Task: estimate the r2SCAN+rVV10 result for C8H3BrS3 (No. 14).
Answer: mean Bader basin volume (C) 10.6 Å³, mean Bader basin volume (H) 6.1 Å³, mean Bader basin volume (S) 25.1 Å³ and mean Bader basin volume (Br) 35.8 Å³

Task: estimate the DFT-r2SCAN result for TlAsF4 (No. 5).
Answer: mean Bader basin volume (Tl) 31.1 Å³, mean Bader basin volume (As) 15.7 Å³ and mean Bader basin volume (F) 15.7 Å³

Task: estimate the DFT-r2SCAN result for BaAuSeF (No. 67).
Answer: mean Bader basin volume (Ba) 24.8 Å³, mean Bader basin volume (Au) 24.8 Å³, mean Bader basin volume (Se) 30.0 Å³ and mean Bader basin volume (F) 15.0 Å³

Task: estimate the DFT-r2SCAN result for La2Ni9Al (No. 65).
Answer: mean Bader basin volume (La) 19.4 Å³, mean Bader basin volume (Ni) 13.9 Å³ and mean Bader basin volume (Al) 7.7 Å³

Q: What does DFT-r2SCAN give for NbWAl6 (P4/mmm)?
A: The mean Bader basin volume (Nb) is 20.8 Å³, the mean Bader basin volume (W) is 33.3 Å³ and the mean Bader basin volume (Al) is 11.4 Å³.

Q: What does r2SCAN+rVV10 give for CsLi2ScI6 (No. 148)?
A: The mean Bader basin volume (Cs) is 40.1 Å³, the mean Bader basin volume (Li) is 4.2 Å³, the mean Bader basin volume (Sc) is 11.3 Å³ and the mean Bader basin volume (I) is 50.5 Å³.

Q: What does DFT-r2SCAN give for Fr2AgScF6 (No. 225)?
A: The mean Bader basin volume (Fr) is 35.2 Å³, the mean Bader basin volume (Ag) is 19.5 Å³, the mean Bader basin volume (Sc) is 8.1 Å³ and the mean Bader basin volume (F) is 14.7 Å³.

Q: What does r2SCAN+U give for Ni(SO4)2 (No. 146)?
A: The mean Bader basin volume (Ni) is 8.7 Å³, the mean Bader basin volume (S) is 3.5 Å³ and the mean Bader basin volume (O) is 15.7 Å³.

Q: What does DFT-r2SCAN give for Sr2Pt3Ge5 (No. 72)?
A: The mean Bader basin volume (Sr) is 17.7 Å³, the mean Bader basin volume (Pt) is 24.2 Å³ and the mean Bader basin volume (Ge) is 18.1 Å³.

Q: What does DFT-r2SCAN give for CaPd2Pt3 (No. 191)?
A: The mean Bader basin volume (Ca) is 13.4 Å³, the mean Bader basin volume (Pd) is 17.0 Å³ and the mean Bader basin volume (Pt) is 20.2 Å³.

Task: estimate the DFT-r2SCAN result for SrMg11Cu (No. 12).
Answer: mean Bader basin volume (Sr) 22.5 Å³, mean Bader basin volume (Mg) 17.3 Å³ and mean Bader basin volume (Cu) 60.0 Å³

Q: What does DFT-r2SCAN give for Pr2O2Te (No. 139)?
A: The mean Bader basin volume (Pr) is 19.1 Å³, the mean Bader basin volume (O) is 13.9 Å³ and the mean Bader basin volume (Te) is 43.6 Å³.

Task: estimate the r2SCAN+U result for FeAlO3 (No. 62).
Answer: mean Bader basin volume (Fe) 7.7 Å³, mean Bader basin volume (Al) 3.1 Å³ and mean Bader basin volume (O) 11.2 Å³

Task: estimate the r2SCAN+U+rVV10 result for Rb2CuHgBr6 (No. 14).
Answer: mean Bader basin volume (Rb) 29.5 Å³, mean Bader basin volume (Cu) 12.4 Å³, mean Bader basin volume (Hg) 22.1 Å³ and mean Bader basin volume (Br) 36.7 Å³

Q: What does DFT-r2SCAN give for BiSc2WO8 (No. 65)?
A: The mean Bader basin volume (Bi) is 15.1 Å³, the mean Bader basin volume (Sc) is 8.5 Å³, the mean Bader basin volume (W) is 8.7 Å³ and the mean Bader basin volume (O) is 13.7 Å³.

Q: What does DFT-r2SCAN give for Li2PaRuO6 (No. 148)?
A: The mean Bader basin volume (Li) is 3.0 Å³, the mean Bader basin volume (Pa) is 15.9 Å³, the mean Bader basin volume (Ru) is 9.7 Å³ and the mean Bader basin volume (O) is 13.8 Å³.

Q: What does DFT-r2SCAN give for NiIrZn2 (P4/mmm)?
A: The mean Bader basin volume (Ni) is 12.0 Å³, the mean Bader basin volume (Ir) is 18.1 Å³ and the mean Bader basin volume (Zn) is 10.3 Å³.

Q: What does DFT-r2SCAN give for Ba6RhAu3 (No. 14)?
A: The mean Bader basin volume (Ba) is 35.4 Å³, the mean Bader basin volume (Rh) is 40.5 Å³ and the mean Bader basin volume (Au) is 48.0 Å³.

Q: What does r2SCAN+rVV10 give for KSbBr4 (No. 15)?
A: The mean Bader basin volume (K) is 22.5 Å³, the mean Bader basin volume (Sb) is 20.6 Å³ and the mean Bader basin volume (Br) is 42.2 Å³.

Task: estimate the r2SCAN+rVV10 result for Na4MgBr6 (Cc).
Answer: mean Bader basin volume (Na) 10.5 Å³, mean Bader basin volume (Mg) 6.4 Å³ and mean Bader basin volume (Br) 47.0 Å³

Task: estimate the DFT-r2SCAN result for MnNiP2 (No. 26).
Answer: mean Bader basin volume (Mn) 9.3 Å³, mean Bader basin volume (Ni) 9.9 Å³ and mean Bader basin volume (P) 14.6 Å³

Task: estimate the DFT-r2SCAN result for Co3Ni4Rh (No. 12).
Answer: mean Bader basin volume (Co) 10.6 Å³, mean Bader basin volume (Ni) 10.8 Å³ and mean Bader basin volume (Rh) 14.0 Å³

Task: estimate the DFT-r2SCAN result for Cs2NbF6 (No. 164).
Answer: mean Bader basin volume (Cs) 33.6 Å³, mean Bader basin volume (Nb) 10.8 Å³ and mean Bader basin volume (F) 15.9 Å³

Q: What does DFT-r2SCAN give for LaNi3Cu2 (Cmmm)?
A: The mean Bader basin volume (La) is 19.8 Å³, the mean Bader basin volume (Ni) is 13.2 Å³ and the mean Bader basin volume (Cu) is 13.6 Å³.

Task: estimate the DFT-r2SCAN result for Cs3BiF8 (No. 186).
Answer: mean Bader basin volume (Cs) 35.2 Å³, mean Bader basin volume (Bi) 11.6 Å³ and mean Bader basin volume (F) 16.5 Å³

Task: estimate the r2SCAN+rVV10 result for Ba2SbO2SI (No. 11).
Answer: mean Bader basin volume (Ba) 26.4 Å³, mean Bader basin volume (Sb) 22.4 Å³, mean Bader basin volume (O) 16.2 Å³, mean Bader basin volume (S) 32.3 Å³ and mean Bader basin volume (I) 47.5 Å³

Task: estimate the DFT-r2SCAN result for Ni4RhAl5 (No. 123).
Answer: mean Bader basin volume (Ni) 17.7 Å³, mean Bader basin volume (Rh) 21.4 Å³ and mean Bader basin volume (Al) 5.7 Å³

Task: estimate the r2SCAN+rVV10 result for La6SiP2S3 (No. 12).
Answer: mean Bader basin volume (La) 22.7 Å³, mean Bader basin volume (Si) 34.2 Å³, mean Bader basin volume (P) 32.0 Å³ and mean Bader basin volume (S) 29.8 Å³

Task: estimate the DFT-r2SCAN result for NaSiP (Cmcm).
Answer: mean Bader basin volume (Na) 9.4 Å³, mean Bader basin volume (Si) 15.5 Å³ and mean Bader basin volume (P) 35.2 Å³

Q: What does r2SCAN+U give for MgMn2F6 (No. 136)?
A: The mean Bader basin volume (Mg) is 4.5 Å³, the mean Bader basin volume (Mn) is 10.1 Å³ and the mean Bader basin volume (F) is 14.5 Å³.

Task: estimate the DFT-r2SCAN result for NbMnSi (No. 129).
Answer: mean Bader basin volume (Nb) 14.9 Å³, mean Bader basin volume (Mn) 11.2 Å³ and mean Bader basin volume (Si) 16.4 Å³

Task: estimate the DFT-r2SCAN result for SrFeAl9 (No. 194).
Answer: mean Bader basin volume (Sr) 19.3 Å³, mean Bader basin volume (Fe) 33.9 Å³ and mean Bader basin volume (Al) 16.0 Å³